- Ag2Ge3 (#194): PET-OMAD-S (machine-learned potential) volume of the conventional unit cell 193.8 Å³, number of atoms in the cell 10, volume per atom 19.38 Å³
- CrIr2Zn (#123): PET-OMat-S (machine-learned potential) cell volume (Z = 1) 54.67 Å³, volume per atom 13.67 Å³
- Rb2VF2Br4 (#139): DFT (PBEsol) volume of the unit cell 518.6 Å³, number of atoms in the cell 18
- Pb3CGe2 (#119): r2SCAN+rVV10+SOC volume of the conventional unit cell (Z = 2) 319.4 Å³, volume per atom 26.62 Å³
- Pb2SnTiS6 (#38): DFT (PBEsol) cell volume 541.7 Å³, number of formula units Z 2, volume per atom 27.09 Å³
- Zn2VO4(OH) (#62): DFT (r2SCAN) unit cell volume 776.2 Å³, number of formula units Z 8
- LuFeNO (#123): DFT (PBEsol) unit cell volume 45.55 Å³, number of formula units Z 1
- NiCu4P2 (I4/m): r2SCAN+rVV10 cell volume (Z = 4) 366.0 Å³
- MoNiAl2 (#225): DFT (PBEsol) unit cell volume (Z = 4) 213.4 Å³
- Cd6Zn2Se5Te3 (#156): DFT (PBEsol) unit cell volume 460.9 Å³, number of formula units Z 1
- La3Ag2Ga4 (#12): DFT (r2SCAN) volume of the unit cell 427.9 Å³, number of formula units Z 2
- CaCeFe2O6 (#155): CHGNet 0.3.0 (machine-learned potential) unit-cell volume (hexagonal axes) 352.5 Å³, number of atoms in the cell 30, volume per atom 11.75 Å³
- Zn2SiSe4 (#122): SevenNet-0 (machine-learned potential) conventional cell volume 681.7 Å³, number of formula units Z 4
- Z-phase TaCrN (#129): DFT (r2SCAN) unit-cell volume (Z = 2) 66.29 Å³, volume per atom 11.05 Å³
- Ga3PO7 (#160): DFT (LDA) unit cell volume (hexagonal axes) 359.7 Å³, number of atoms in the cell 33
- ScHf2IrPt2SnBiSb (Imm2): DFT (r2SCAN) conventional cell volume 389.5 Å³, number of atoms in the cell 18
- In2Ga3AlSb6 (#156): PBE+D3(BJ) volume of the unit cell 376.9 Å³, number of atoms in the cell 12
- V5Fe5Si6 (Amm2): DFT (PBE) unit cell volume 385.0 Å³, number of formula units Z 2
- La2SbSe (#123): r2SCAN+rVV10 unit-cell volume (Z = 1) 126.4 Å³
- zinc oxide: PET-OMAD-S+D3(BJ) (machine-learned potential) volume of the conventional unit cell 46.40 Å³, number of atoms in the cell 4, volume per atom 11.60 Å³
- Ni3CdN (Pm-3m): DFT (PBE) unit cell volume 57.55 Å³, number of formula units Z 1
- Ba2SrHf3O9 (#65): DFT (PBE) cell volume 435.8 Å³, number of atoms in the cell 30
- Zr2GeSiO8 (#82): DFT (LDA) unit cell volume (24 atoms) 237.5 Å³, volume per atom 9.894 Å³
- ZnAlAsSe (#31): DFT (r2SCAN) cell volume (8 atoms) 182.2 Å³, volume per atom 22.78 Å³